DFT results

formula  symmetry  method  remark  result
Rb$_5$KO$_3$  Amm2  DFT (r2SCAN)  -  net magnetic moment 0.00 μB/formula unit
MnFe$_4$SiP$_2$  I4/mcm  DFT (PBE)  another spin order may be lower  magnetic moment 8.22 μB/formula unit
Sc$_3$Hf$_3$N$_5$  Cm  DFT (r2SCAN)  -  total spin moment 0.00 μB/formula unit
niobium phosphide  Fm$\bar{3}$m  r2SCAN+rVV10  -  magnetic moment 0.00 μB per formula unit
CdRh$_2$S$_4$  Fd$\bar{3}$m  DFT (r2SCAN)  -  total spin moment 0.00 μB/formula unit
Hf$_{11}$Co$_4$Al$_9$  Cmmm  DFT (r2SCAN)  -  magnetic moment 0.00 μB per formula unit
CrSnO$_4$  Cmmm  SOGGA  -  total magnetization 2.00 μB per formula unit
lead titanate  R$\bar{3}$  HSE06+D3  -  magnetic moment 0.00 μB per formula unit
K$_3$As$_7$  R3m  DFT (PBE)  -  total spin moment 0.00 μB per formula unit
LuThNi10  Pmmm  DFT (r2SCAN)  -  magnetic moment 3.32 μB per formula unit
Rb$_2$(NH$_2$)Cl  Cmcm  r2SCAN+rVV10  -  total magnetic moment per formula unit 0.00 μ_B
CaLaCrTiO$_6$  Cm  DFT (r2SCAN)  -  magnetic moment 0.00 μB/formula unit
AlSiNSeF$_2$  P2$_1$/c  r2SCAN+rVV10  -  total magnetic moment per formula unit 0.00 μ_B
Mn$_3$Fe  P4/mmm  DFT (r2SCAN)  -  magnetic moment 5.0 μB/formula unit
ScZrS$_2$  P6$_3$/mmc  DFT (PBEsol)  -  net moment 0.00 μB/formula unit
Mg2AlCr3O8  R-3m  DFT (r2SCAN)  -  magnetic moment 0.00 μB/formula unit
Hf3Fe  P4/mmm  DFT (PBEsol)  -  total spin moment 0.19 μB/formula unit
PtTe  R$\bar{3}$m  vdW-DF-cx  -  total spin moment 0.00 μB per formula unit
CaMgSi$_2$N$_4$  I$\bar{4}$  DFT (r2SCAN)  -  total magnetization 0.00 μB per formula unit
big-cube Zr$_2$Ni  -  DFT (r2SCAN)  -  net moment per formula unit 0.00 μB
LaCo$_2$AlO$_5$  Cc  r2SCAN+U  -  magnetic moment per formula unit 0.00 μB
Cu$_6$Fe$_2$SnS$_8$  P$\bar{4}$m2  DFT (PBEsol)  not the ground state  net magnetic moment 5.07 μB per formula unit
LiCu$_3$I$_4$  Pnma  HSE06+D3  -  magnetic moment 0.00 μB per formula unit
NpIr$_3$  Pm$\bar{3}$m  DFT (r2SCAN)  -  net magnetic moment 0.00 μB per formula unit
rhombohedral BiAlO$_3$  R3c  r2SCANh  -  magnetic moment per formula unit 0.00 μB
CdFeF4  I4/mcm  r2SCAN+U  -  net moment 0.00 μB/formula unit
CaLaSi  I4/mmm  DFT (r2SCAN)  -  total magnetic moment 0.00 μB/formula unit
Zr$_3$Pt$_2$CuIn$_2$Sb  I$\bar{4}$m2  DFT (r2SCAN)  -  magnetic moment per formula unit 0.00 μB
Bi$_3$InS$_6$  R3m  r2SCAN+rVV10  -  magnetic moment 0.00 μB per formula unit
TiW$_2$Tc  F$\bar{4}$3m  DFT (r2SCAN)  -  total magnetization 0.00 μB per formula unit
RbY2CuS4  Cmcm  DFT (r2SCAN)  -  net moment 0.00 μB/formula unit
Lu$_3$TaO$_7$  C222$_1$  DFT (r2SCAN)  -  net moment 0.00 μB/formula unit